Calculated properties

YbCoIn5 (P4/mmm), neutral In vacancy (11-fold site), 28-atom cell by r2SCAN => mean outward NN displacement Δr around the defect -0.139 Å, maximum host-atom displacement 1.391 Å
hexagonal Mg4IrPdIn2 (P-6m2, no. 187), neutral Mg-site vacancy (V_Mg) (next to 3 In, 1 Ir, 4 Mg and 3 Pd), 32-atom cell by r2SCAN => mean outward NN displacement Δr around the defect -0.211 Å, maximum host-atom displacement 0.677 Å